Calculated properties

hybrid DFT (HSE06) gives Y4Ru6SiGe9 [P-1] (two solute atoms near each other) a theoretical gap between filled and empty levels of 0.000 eV.

hybrid DFT (HSE06) predicts that neutral interstitial Hf in Tl2PbHfSe4 [C2/c] (32 atoms per supercell) has a theoretical gap between filled and empty levels of 0.000 eV.

hybrid DFT (HSE06) predicts that In replacing Sn in SrSnGe [P3m1] (1 of 9 replaced) has a theoretical gap between filled and empty levels of 0.000 eV.

DFT-PBEsol predicts that Si replacing Bi in Na3Bi [P-3c1] (1 of 6 replaced) has a theoretical gap between filled and empty levels of 0.000 eV.

hybrid DFT (HSE06) gives Cu substituting for Pd in ZrPdSi [Pnma] (12.5% Cu) a theoretical gap between filled and empty levels of 0.000 eV.

hybrid DFT (HSE06) predicts that Nb8AsP7 [P1] has a theoretical gap between filled and empty levels of 0.030 eV.

TASK gives a neutral vacant Li site in high-pressure Ama2 LiBH4 (48 atoms per supercell) a theoretical gap between filled and empty levels of 0.000 eV.

DFT (r2SCAN) gives As replacing S in a sheet of TaSSe (1 of 12 replaced) a theoretical gap between filled and empty levels of 0.000 eV.